DFT-r2SCAN predicts that a Hf_{Zr} center in Sc3ZrGe2C2 (P3m1) (1 in 4) has an electronic DOS in a window of about ±0.4 eV centered on the Fermi energy of 0.262 states/eV per atom.

DFT-r2SCAN predicts that SrAg6O4 (Pnna) (remark: without LO-TO splitting) has a highest phonon wavenumber at q = 0 (without LO–TO splitting) of 536 cm^-1.

r2SCAN+rVV10 predicts that C11H12F3NO2 (P21) has a V/N of 9.6 Å³/atom.

r2SCAN+U gives Ba2Mn2O5 (Pbam) a Δa/a (%) per 1% ΔV/V of 0.40, a percent change in lattice parameter b per 1% change in volume of 0.33 and a Δc/c (%) per 1% ΔV/V of 0.27.